1. Zr₅GaBi in I4/mmm, No. 139: r²SCAN volume of the conventional unit cell (28 atoms) 615.7 Å³
2. AuAgIn₃Sn in Pmm2, No. 25: HISS unit cell volume 145.7 Å³, number of atoms in the cell 6